First-principles data

r2SCAN+U gives Ca2V(HPO4)2(PO4)·H2O (space group No. 15) an energy above the hull (EAH) of 6 meV per atom and a mass density of 2.97 g/cc.

PET-OMat-S (machine-learned potential) predicts that Ti6MoFe (space group No. 139) has a minimum optical phonon frequency ω_min at the Γ point (imaginary modes negative) of 123.3 cm-1.

HSE06 hybrid DFT predicts that KAuO2 (space group Pmna) has a calculated minimum direct band gap of 2.78 eV.

r2SCAN meta-GGA gives L12 Pd3Sn an elastic constant C11 of 230 GPa, an elastic constant C12 of 136 GPa and an elastic constant C44 of 73.8 GPa.